Calculated properties

LDA predicts that tetragonal Li4SSe (P4/mmm, #123) has a cell volume of 94.48 Å³ and a number of formula units Z of 1.
PBEsol gives hexagonal barium palladium phosphide BaPdP (P-6m2, #187) a cell volume of 70.53 Å³ and a number of atoms in the cell of 3.
PET-OMat-S (machine-learned potential) gives tetragonal copper mercury lead selenide Cu2HgPbSe4 (I-42m, #121) a cell volume (16 atoms) of 421.0 Å³ and a volume per atom of 26.31 Å³.
r2SCAN+rVV10 gives rhombohedral BaSrZnAl intermetallic (R3m, #160) a cell volume (hexagonal axes) of 449.0 Å³, a number of formula units Z of 3 and a volume per atom of 37.42 Å³.
r²SCAN predicts that cubic MgHf intermetallic (Pm-3m, #221) has a cell volume (Z = 1) of 42.06 Å³ and a volume per atom of 21.03 Å³.
vdW-DF-C09 gives tetragonal Hg5SSe4 (I4/mmm, #139) a cell volume of 438.4 Å³ and a number of formula units Z of 2.
PBEsol predicts that monoclinic lead tin cadmium sulfide PbSn2CdS4 (P2/m, #10) has a cell volume (8 atoms) of 186.0 Å³.
PBEsol predicts that monoclinic Mg3Cd3S4Se2 (C2/m, #12) has a cell volume (24 atoms) of 469.3 Å³.
r2SCAN+rVV10 gives monoclinic C10H10N4O6Zn (P2_1/c, #14) a cell volume (Z = 2) of 556.1 Å³.
r2SCAN+D3 gives NaB3O5 (P21/c) a cell volume of 1175 Å³, a number of atoms in the cell of 108 and a volume per atom of 10.88 Å³.
LDA predicts that orthorhombic GeZrO4 (Cmmm, #65) has a cell volume of 131.9 Å³ and a number of atoms in the cell of 12.
PBEsol predicts that orthorhombic IrCo5Al2 intermetallic (Amm2, #38) has a cell volume (Z = 2) of 185.3 Å³ and a volume per atom of 11.58 Å³.
HSE06+D3 predicts that monoclinic As3PSe6 (Cm, #8) has a cell volume of 480.2 Å³ and a number of formula units Z of 2.
PBE+U gives monoclinic Mn5Li6SbO12 (C2/m, #12) a cell volume of 521.8 Å³, a number of atoms in the cell of 48 and a volume per atom of 10.87 Å³.
PET-MAD-S 1.6 (machine-learned potential) predicts that monoclinic potassium sodium iridium bromide K2NaIrBr6 (C2/m, #12) has a cell volume of 649.1 Å³, a number of atoms in the cell of 20 and a volume per atom of 32.46 Å³.
r²SCAN gives tetragonal VAg4Au4 intermetallic (I4/mmm, #139) a cell volume of 310.5 Å³ and a number of formula units Z of 2.
r2SCAN+rVV10 predicts that orthorhombic ordered HgI1.5Cl0.5 (Pmm2, #25) has a cell volume of 220.6 Å³ and a number of atoms in the cell of 6.
r²SCAN gives tetragonal rubidium potassium calcium arsenide RbKCa2As2 (P4mm, #99) a cell volume of 205.9 Å³ and a number of formula units Z of 1.
r2SCAN+U predicts that cubic sodium iron oxide NaFeO3 (Pm-3m, #221) has a cell volume of 51.80 Å³ and a number of formula units Z of 1.
r²SCAN predicts that orthorhombic Sr5Ca2Zn intermetallic (Pbam, #55) has a cell volume of 741.3 Å³, a number of formula units Z of 2 and a volume per atom of 46.33 Å³.
PBEsol predicts that CdGdPtGe2 (F222) has a cell volume (Z = 4) of 383.2 Å³.
PET-MAD-S 1.6 (machine-learned potential) gives orthorhombic tungsten niobium carbide W3NbC4 (Amm2, #38) a cell volume of 172.5 Å³ and a number of atoms in the cell of 16.
PBEsol predicts that rhombohedral MgCaSrN6C6O6 (R3, #146) has a cell volume (hexagonal axes, 63 atoms) of 644.7 Å³.
PBEsol predicts that trigonal cadmium selenide CdSe (P3_121, #152) has a cell volume (6 atoms) of 149.4 Å³.
r²SCAN predicts that rhombohedral zirconium hafnium nitride ZrHfN2 (R-3m, #166) has a cell volume (hexagonal axes) of 141.5 Å³ and a number of formula units Z of 3.
r²SCAN gives tetragonal Gd2AgZn intermetallic (P4/mmm, #123) a cell volume of 94.42 Å³ and a number of formula units Z of 1.
PBEsol gives monoclinic Ga2B2AsP3 (Pm, #6) a cell volume (Z = 1) of 127.7 Å³ and a volume per atom of 15.97 Å³.
HISS predicts that Zr2InGa (P4/mmm) has a cell volume of 80.44 Å³, a number of atoms in the cell of 4 and a volume per atom of 20.11 Å³.
SevenNet-l3i5 (machine-learned potential) predicts that tetragonal lead copper oxide PbCu2O2 (I4_1/amd, #141) has a cell volume (Z = 4) of 313.6 Å³ and a volume per atom of 15.68 Å³.
PBEsol gives YTeCl (P4/nmm) a cell volume of 146.3 Å³ and a number of formula units Z of 2.
revTPSS predicts that rhombohedral La2AsBi (R-3m, #166) has a cell volume (hexagonal axes, Z = 3) of 388.1 Å³ and a volume per atom of 32.34 Å³.
r²SCAN gives tetragonal Sr2CuZn4Ga3 intermetallic (P-4m2, #115) a cell volume (Z = 1) of 198.0 Å³.